r2SCAN predicts that magnesium manganese boride (Mg$_4$MnB$_{10}$) (P6/mmm, No. 191) has a Mn 3d partial density of states at the Fermi level per eV per Mn atom of 0.60 and a B 2p partial density of states at the Fermi level per eV per B atom of 0.28.